DFT results

- Zn$_4$Se$_3$S (R3m, #160), Ho-for-Zn substitution, Wyckoff position 3a (0, 0, 0.74): r2SCAN with HSE06 band edges (remark: 4f levels left out) (+/0) CTL above the VBM 2.45 eV, (+/0) CTL below the CBM 0.02 eV